Calculated properties

Crystal	Symmetry	Theory	Remark	Result
Ca2Cr2O5	P4/mmm	r2SCAN meta-GGA	not the ground state	volume of the unit cell (Z = 1) 106.1 Å³
Sn3S2Te	Immm	GGA-PBEsol	-	unit cell volume (Z = 2) 313.8 Å³
Rb13K4CuC18O18N18	C2	r2SCAN meta-GGA	-	cell volume V (144 atoms) 2282 Å³
MgLa2SnO6 (magnesium lanthanum tin oxide)	R-3	GGA-PBEsol	-	conventional cell volume (hexagonal axes) 383.1 Å³; number of formula units Z 3